Calculated properties

When holes in Cu2MgSe2 (R-3m) is calculated with r2SCAN + spin-orbit coupling (remark: The undoped crystal's own electrons and holes change the coefficient by 10 μV/K or more up to 10¹⁸ per cm³ at 600 K and up to 10¹⁹ at 900 K, and the second set's often at heavier doping and lower temperature too. Those values, of which some even have their sign reversed, hang on the gap, and on giving electrons and holes the same relaxation time. r2SCAN usually makes a gap too narrow. HSE06 gives these bands a gap of 1.27 eV), the largest ratio of power factor to scattering time at 300 K is 26 ×10¹⁰ W/(m K² s), the largest ratio of power factor to scattering time at 600 K is 69 ×10¹⁰ W/(m K² s) and the largest ratio of power factor to scattering time at 900 K is 96 ×10¹⁰ W/(m K² s).
When W2Mo2Mn3 (P6/mmm, No. 191) is calculated with r2SCAN meta-GGA, the volumetric mass density is 12.10 g cm⁻³, the energy relative to competing phases is 112 meV/atom, the cohesive energy of the solid is 5.16 eV atom⁻¹ and the Fermi-level density of states is 0.52 per eV per atom.